First-principles data

Task: estimate the r²SCAN result for orthorhombic NbNiP2 [#62].
Answer: phonon energy below which half of the resistivity at 77 K lies 20 meV

Q: What does r²SCAN give for tetragonal MgPt5P [#123]?
A: The phonon energy below which half of the resistivity at 77 K lies is 11 meV.

Task: estimate the r²SCAN result for tetragonal Nb3B2 [#127].
Answer: phonon energy below which half of the resistivity at 77 K lies 26 meV

Q: What does r²SCAN give for hexagonal ThAu2 [#191]?
A: The phonon energy below which half of the resistivity at 77 K lies is 8.6 meV.

Task: estimate the GGA-PBEsol result for monoclinic niobium triselenide (NbSe3) [#11].
Answer: phonon energy below which half of the resistivity at 77 K lies 9.5 meV

Task: estimate the PBEsol + spin-orbit coupling result for D022 TaPd3 [#139].
Answer: phonon energy below which half of the resistivity at 77 K lies 15 meV

Q: What does PBEsol + spin-orbit coupling give for cubic Pt3In7 [#229]?
A: The phonon energy below which half of the resistivity at 77 K lies is 9.2 meV.

Task: estimate the PBEsol + spin-orbit coupling result for orthorhombic BaAuAl2 [#63].
Answer: phonon energy below which half of the resistivity at 77 K lies 10 meV